TlZrTe2 in R-3m by r2SCAN+rVV10 → magnetic moment 0.00 μB per formula unit
B2MnO6Si in #148 by DFT (r2SCAN) (remark: other calculations of this phase find no net moment) → magnetic moment 5.0 μB per formula unit
Co2Mg in #227 by DFT (PBE) → magnetic moment 2.91 μB per formula unit
Si16Ta7W in #16 by DFT (r2SCAN) → magnetic moment 0.00 μB per formula unit
HMgMoNaO5 in #62 by hybrid DFT (HSE06) → magnetic moment 0.00 μB per formula unit
FeLa2MgS6 in #148 by hybrid DFT (HSE06) (remark: another spin order may be lower) → magnetic moment 2.0 μB per formula unit
PuPt2 in Fd-3m by PBEsol+SOC → magnetic moment 4.70 μB per formula unit
BaAuO2 in C2/m by DFT (r2SCAN) → magnetic moment 0.00 μB per formula unit
AlCrKO4 in #44 by PBE+U (remark: another spin order may be lower) → magnetic moment 2.00 μB per formula unit
Hf2In in #140 by DFT (r2SCAN) → magnetic moment 0.00 μB per formula unit
Cd3Cu2FeO6 in #12 by AM05 (remark: another spin order may be lower) → magnetic moment 3.46 μB per formula unit
NaCuMg28Al2O32 in Cmmm by r2SCANh → magnetic moment 0.00 μB per formula unit
Cl3CsPd in #72 by DFT (r2SCAN) → magnetic moment 0.00 μB per formula unit
Al3Ga3Mn2 in #10 by HISS (remark: another spin order may be lower) → magnetic moment 6.64 μB per formula unit
B2GaPt2 in #164 by DFT (r2SCAN) → magnetic moment 0.00 μB per formula unit
AsMg in #216 by r2SCAN+rVV10 (remark: the magnetic order is undecided) → magnetic moment 0.41 μB per formula unit
B2BaSe6 in #64 by r2SCAN+rVV10 → magnetic moment 0.00 μB per formula unit
C2Nb3Sn2 in #166 by DFT (r2SCAN) → magnetic moment 0.00 μB per formula unit
c-AsB by DFT (PBEsol) → magnetic moment 0.00 μB per formula unit
O5SnZr2 in #63 by r2SCAN+rVV10 → magnetic moment 0.00 μB per formula unit
GaIrO6Sr2 in #12 by DFT (r2SCAN) → magnetic moment 0.00 μB per formula unit
SrGa2B2O7 in Cmcm by DFT (r2SCAN) → magnetic moment 0.00 μB per formula unit
In2IrO6 in #136 by DFT (r2SCAN) → magnetic moment 0.00 μB per formula unit
CsKAuTeCl in Cmc21 by DFT (r2SCAN) → magnetic moment 0.00 μB per formula unit